Compound; Space group; System; Method; Result
GaNi₄La; Cmmm; double counting: fixed, kelvin: 600; PBEsol+DMFT at 600 K with a fixed double counting; "magnetic ions' share of the states at the poorer edge of the gap by DMFT, taken as 0 if there is no gap or a wide band sets it 0.0 %; electronic heat capacity coefficient by DMFT 6.0 mJ/(mol K²)"
PdP₂; I-42d; -; PBEsol, quasi-harmonic to first order, at constant pressure; heat capacity at constant pressure at 300 K by PBEsol 64.2 J/(mol K)